Calculated properties

r2SCAN with HSE06 band edges gives a Sn_As center in icosahedral boron arsenide (B₆As) (remark: further charges may be stable) a unpaired electrons (charge 0) of 1 and a unpaired electrons (charge -1) of 0.00.